Compound; Space group; Theory; Elongation at peak tensile stress [%]; Ideal strength under tension parallel to c [GPa]
Mg₂RhCu₃; R-3m; r2SCAN; 28; 18.9